First-principles data

With r2SCAN+U, we obtain for MgCoP4O12 in C2/c (at 600 K) a third-order force as a percentage of the second-order force for classical thermal displacements of 18.
Calculations on Ba4GeS5 in I4 with PET-MAD-S 1.6 (machine-learned potential) yield a lowest optical-branch frequency at the BZ center (negative for an imaginary mode) of -68.88 1/cm.
With rev-vdW-DF2, we obtain for B2 CuSc in Pm-3m a formation enthalpy of -0.3 eV per atom.
With r2SCAN shifted to the HSE06 gap, we obtain for MoCa2SrO6 in P21/c a static index of refraction (electronic only) of 2.10, a high-frequency dielectric constant ε_∞ of 4.41, a RI at 589 nm of 2.18, a Δn (long-wavelength limit) of 0.043, an optical anisotropy Δn (589 nm) of 0.051 and a V_d of 18.